SrLaMnO4 (Cmcm)
functional: r2SCAN+U
calculated energy gap for the semiconducting spin direction: 3.75 eV